Simulation summary

| Formula | Space group | Theory | Number of electrons per f.u. not assigned to any atom |
|---|---|---|---|
| Sc13Ga2 | P-1 | DFT (r2SCAN) | 1.07 |
| Cs6ReP4 | P6_3mc | r2SCAN+rVV10 | 0.08 |
| Sr2Mg5Zn12 | R-3m | DFT (r2SCAN) | 0.05 |
| Ba6Re2ON6 | R-3 | DFT (r2SCAN) | 0.31 |
| BaSr2In | Immm | DFT (r2SCAN) | 0.03 |
| Sc4CoAg | F-43m | DFT (r2SCAN) | 0.31 |
| Sc5InGe2 | I4/mcm | DFT (r2SCAN) | 0.21 |
| Zr6ON2 | Pnnm | DFT (r2SCAN) | 0.20 |
| Ba5NbN4F2 | Amm2 | DFT (r2SCAN) | 0.26 |
| Sr12Ga6Al | Im-3 | DFT (r2SCAN) | 1.39 |
| Ba3IrN3 | P6_3/m | DFT (r2SCAN) | 0.13 |
| Ba5P3 | P63/mcm | r2SCAN+rVV10 | 0.30 |
| Sr3La3Ge4 | Amm2 | DFT (r2SCAN) | 0.27 |
| La6As5 | C2/m | r2SCAN+rVV10 | 0.17 |
| La6Ru2N | P21/c | DFT (r2SCAN) | 0.21 |
| Mg6AlSn | Amm2 | DFT (r2SCAN) | 2.21 |